formula & space group & system & method & remark & result & expt. \\
\hline
CaP2O6 & P21/c & - & r2SCAN meta-GGA & - & ΔE$_f$ -2.72 eV/atom & CaP2O6 (amorphous): formation enthalpy = -587 kcal/mol (298 K) \\
monoclinic V$_3$O$_7$ & C2/c, No. 15 & - & r²SCAN+U & the magnetic order is undecided & maximum local magnetic moment 0.71 Bohr magnetons; μ_0M_s 0.10 T; energy gain of the FM state over the most stable alternative spin configuration 0.0 meV per magnetic atom & - \\
LaRhAuSn2 & P4/nmm & - & r2SCAN meta-GGA & - & volume per atom 23.0 Å³/atom & - \\
monoclinic Sr$_2$PdScO$_6$ & P2$_1$/c, No. 14 & - & r2SCAN meta-GGA & - & slope of ln(magnetic moment) vs. ln(volume) 0.14; bulk modulus 157 GPa & - \\
orthorhombic Ca$_5$AsN$_5$ & Pbcm, No. 57 & - & r2SCAN meta-GGA & - & convex hull distance ΔE$_{hull}$ 0.0 meV/atom; cohesion energy 4.33 eV/atom; theoretical density 3.41 g/cm3 & - \\
tetragonal Pd$_4$Cu$_5$Au & P4/mmm, No. 123 & - & r2SCAN meta-GGA & - & N_4d(E$_F$) of Pd in states/(eV·Pd atom) 0.24; N_3d(E$_F$) of Cu in states/(eV·Cu atom) 0.17; N_5d(E$_F$) of Au in states/(eV·Au atom) 0.052 & - \\
orthorhombic MgCoNi & Amm2, No. 38 & - & r2SCAN meta-GGA & - & μ_0M_s 0.59 T; spin polarisation at the Fermi level -42 % & - \\
orthorhombic Fr$_2$GeP$_2$ & Ibam, No. 72 & - & r²SCAN+rVV10 & - & conduction-band effective mass along c 0.43 m₀; electron effective mass along a 0.91 m₀; electron effective mass along the b axis 1.3 m₀ & - \\
monoclinic KCuPdF$_6$ & P2, No. 3 & - & r2SCAN meta-GGA & - & magnetic moment per atom 0.00 μB per atom & - \\
cubic AcMn$_3$Cr$_4$O$_{12}$ & Im$\bar{3}$, No. 204 & - & r²SCAN + spin-orbit coupling & - & orbital moment per Mn atom (M ∥ a) -0.010 Bohr magnetons; orbital moment per Cr atom (M ∥ a) -0.023 Bohr magnetons & - \\
BiAl3Te3 & Cm & (110) surface & r²SCAN+rVV10 & - & surface energy 0.47 J/m^2 & - \\
trigonal Cm$_2$SiCl$_2$ & P$\bar{3}$m1, No. 164 & - & r²SCAN+rVV10 & - & magnitude of the Cm spin magnetic moment with spin-orbit coupling 6.59 Bohr magnetons & - \\